PBE+D3(BJ) run on GaAl₂As₃ (gallium aluminum arsenide) [I4̄m2] finished: unit cell volume (Z = 2) = 274.8 Å³, volume per atom = 22.90 Å³
MACE-MPA-0 (machine-learned potential) run on TaNb₃As₂P₂ [Cm] finished: volume of the conventional unit cell = 263.4 Å³, number of atoms in the cell = 16
HSE06 run on CuNbO₃ (copper niobium oxide) [C2/m] finished: cell volume = 562.0 Å³, number of atoms in the cell = 40
MACE-MPA-0 (machine-learned potential) run on PdZn [R-3m] finished: cell volume (hexagonal axes, 6 atoms) = 89.93 Å³
r²SCAN run on MoPt2GeSi2 [Pmc21] finished: volume of the unit cell = 181.8 Å³, number of atoms in the cell = 12, volume per atom = 15.15 Å³
PBEsol run on HfZrC₂ (hafnium zirconium carbide) [C2/m] finished: cell volume = 199.6 Å³, number of atoms in the cell = 16
OFR2 run on ZnCN2 [R-3m] finished: volume of the unit cell (hexagonal axes, Z = 3) = 126.4 Å³
RPBE run on fluorite-type PbF₂ finished: unit cell volume (Z = 4) = 228.4 Å³
PBEsol run on PbSiGeSn [Pmm2] finished: unit cell volume (Z = 1) = 115.9 Å³
mBEEF run on TlIBr₆ [R3̄m] finished: conventional cell volume (hexagonal axes) = 990.2 Å³, number of formula units Z = 3
r²SCAN run on KZr₂O₂N [P6̄m2] finished: unit cell volume = 161.4 Å³, number of formula units Z = 2
r²SCAN run on Ca₂ZrRuO₆ (calcium zirconium ruthenium oxide) [P2₁/c] finished: volume of the conventional unit cell = 242.8 Å³, number of formula units Z = 2